Simulation summary

[HSE06] K2Zn2Mo3O12 (space group P21/c): calculated Eg = 5.06 eV
[PBEsol] HfAu5 (space group Cmmm), on the lattice of HfRh5: calculated Eg = 0.00 eV
[HSE06] gallium vanadate (space group Cmcm), -0.75% uniaxial strain parallel to [100]: calculated Eg = 4.87 eV
[mTASK] HfPtSe3Te (space group P3m1): calculated Eg = 0.48 eV
[DD-RSH-CAM+SOC] Ba4Br5Sb (space group C2/m): calculated Eg = 3.06 eV
[vdW-DF-cx] CuGa4Ni2Pt (space group P4mm): calculated Eg = 0.00 eV
[r²SCAN] NpO8PbSc2 (space group Cmmm): calculated Eg = 1.57 eV
[HSE06] Ag5Al6 (space group Immm): calculated Eg = 0.00 eV
[HSE06] HfO6Ti2 (space group I41/amd): calculated Eg = 3.66 eV
[r²SCAN+rVV10] CaAg2SiTe4 (space group I-42m): calculated Eg = 1.46 eV
[HSE06] B2CaPt6 (space group P6/mmm), external pressure of 1.5 GPa: calculated Eg = 0.00 eV
[r²SCAN] Cl2KTl(11-20) slab (space group R3m), 4.3 Å thick: calculated Eg = 4.42 eV